According to r2SCAN+rVV10, Cd3MnS4 (P3m1, trigonal) has a conventional cell volume (Z = 1) of 192.8 Å³.

According to rev-vdW-DF2, IIrTe (P3m1, trigonal) has a volume of the conventional unit cell of 82.50 Å³ and a number of formula units Z of 1.

According to optB88-vdW, AsS2SeTl3 (Cm, monoclinic) has a unit-cell volume of 402.4 Å³ and a number of atoms in the cell of 14.

According to r2SCAN, Ba2CsGe4La (Pmmn, orthorhombic) has a volume of the conventional unit cell (Z = 2) of 526.2 Å³.

According to r2SCAN, IrAl2 (Fm-3m) has a unit cell volume (Z = 4) of 200.3 Å³.

At the HSE06 level, BaBe2Ca3N4 (Amm2, orthorhombic) shows a cell volume V of 322.2 Å³, a number of formula units Z of 2 and a volume per atom of 16.11 Å³.

According to r2SCAN, orthorhombic perovskite NaO3Ta (Pnma, orthorhombic) has a unit cell volume (20 atoms) of 234.2 Å³.

According to PBEsol, CdCl3 (C2, monoclinic) has a volume of the unit cell (16 atoms) of 514.8 Å³.

At the SevenNet-l3i5 (machine-learned potential) level, Pt5Ru (P4/mmm, tetragonal) shows a cell volume V of 92.92 Å³ and a number of formula units Z of 1.

According to r2SCAN, BCa2N2 (I4/mmm, tetragonal) has a unit cell volume (Z = 2) of 181.6 Å³.

According to PET-MAD-S 1.6 (machine-learned potential), tetragonal CdP2 has a cell volume V (Z = 8) of 560.8 Å³ and a volume per atom of 23.37 Å³.

At the r2SCAN+rVV10 level, C8H30N4O24Sc2 (P-1, triclinic) shows a unit cell volume (68 atoms) of 618.8 Å³.

According to r2SCAN, As3Cu2SrTa (C2, monoclinic) has a unit cell volume of 634.8 Å³ and a number of formula units Z of 4.

At the mBEEF level, LiNb2O12Sr4Ta (I4/mmm, tetragonal) shows a unit-cell volume (Z = 2) of 523.2 Å³.

At the r2SCAN level, B3Li2N3O (Pm, monoclinic) shows a unit cell volume of 74.43 Å³ and a number of formula units Z of 1.

At the PBEsol level, GaPd5Y (P4/mmm, tetragonal) shows a volume of the conventional unit cell (Z = 1) of 115.2 Å³ and a volume per atom of 16.46 Å³.

According to PBE, LiPbPdY (F-43m, cubic) has a unit cell volume of 321.0 Å³ and a number of atoms in the cell of 16.

According to PBE+D3(BJ), ordered MoSe1.5Te0.5 (Pmn21, orthorhombic) has a cell volume of 250.9 Å³ and a number of atoms in the cell of 12.

At the PBEsol level, rock-salt PbSe (Fm-3m) shows a conventional cell volume (8 atoms) of 226.7 Å³ and a volume per atom of 28.34 Å³.

At the PBEsol level, GeSeTi (P4/nmm, tetragonal) shows a unit cell volume of 99.54 Å³ and a number of formula units Z of 2.

According to r2SCAN, GaInB2As4 (P4/mmm) has a unit cell volume of 139.5 Å³ and a number of atoms in the cell of 8.

According to HSE06, Ga3GeTi4Y4 (I4mm, tetragonal) (remark: doubtful) has a conventional cell volume of 519.8 Å³, a number of formula units Z of 2 and a volume per atom of 21.66 Å³.

According to SevenNet-0 (machine-learned potential), HfMo2W2Zr (Imm2, orthorhombic) has a unit cell volume of 222.0 Å³ and a number of formula units Z of 2.

At the r2SCAN level, BaNi2Sb2 (C2/m, monoclinic) shows a cell volume of 231.9 Å³ and a number of formula units Z of 2.